{"formula": "C6H16F4N2Si", "sg": "P2_1, no. 4", "xc": "r2SCAN+rVV10 shifted to the HSE06 gap", "zero-frequency electronic refractive index": 1.52, "electronic dielectric constant": 2.32, "n at 589 nm": 1.53, "birefringence Δn at long wavelengths": 0.010, "Δn at 589 nm": 0.011, "Abbe number V_d": 86}